| crystal | symmetry | theory | result |
|---|---|---|---|
| BiMoO4F | No. 14 | r2SCAN meta-GGA | bulk modulus 63 GPa |
| YVH6 | C2/m | r2SCAN meta-GGA | density 3.75 g/cm³; energy above competing phases 142 meV/atom; cohesive energy 3.17 eV/atom; states at Fermi level 0.04 per eV per atom |
| CaThBr6 | No. 51 | SevenNet-0+D3(BJ) (machine-learned potential) | bulk modulus 26 GPa |
| AuI7 | No. 2 | r2SCAN+rVV10 | calculated least direct gap 0.66 eV; calculated band gap with spin-orbit coupling 0.43 eV |
| YRh2 (110) grown on Cu2SnS3 (010) | - | r2SCAN+rVV10 | shortest distance across 2.30 Å; interface dipole -1.29 eV |
| Sc5Ga2 | No. 72 | r2SCAN meta-GGA | plasma frequency 1.84 eV; rms Fermi velocity 1.76 ×10⁵ m/s; resistivity times mean free path 27.9 ×10⁻¹⁶ Ω m²; lowest plasma frequency 1.61 eV; highest plasma frequency 2.03 eV; resistivity times mean free path along best axis 23.9 ×10⁻¹⁶ Ω m² |
| C7H6BrNO | P212121 | r2SCAN with spin–orbit coupling | r2SCAN gap with the coupling 3.08 eV |
| CsFeO4 | No. 62 | r2SCAN+U | electron density of states mass 9.8 m_e; effective density of conduction states at 300 K 7.7e+20 per cm³; distance to the next conduction band of its spin 0.00 eV; distance to the conduction bottom of the other spin 0.75 eV; hole mass 15 m_e; hole density of states mass 13 m_e |